Ca$_2$Fe$_2$Ni$_{15}$(10-11) surface (R-3m) by DFT-r2SCAN (remark: on (10−11), with the saddle 0.56 eV below the gas) → kinetic barrier to dissociative adsorption of H$_2$O gas with the r2SCAN meta-GGA 0.00 eV